{"formula": "glassy Zn-Si-W-O (cation ratio Zn:Si:W = 59:21:20)", "xc": "r2SCAN+rVV10", "remark": "a learned potential made the glass", "harmonic heat capacity (500 K) [J/(g K)]": 0.528, "harmonic heat capacity (600 K) [J/(g K)]": 0.549}